First-principles data

* CoFe8Zr3 in R3m: r2SCAN+SOC Co orbital moment for magnetization along the c axis 0.123 μB, Co orbital moment for magnetization along the a axis 0.120 μB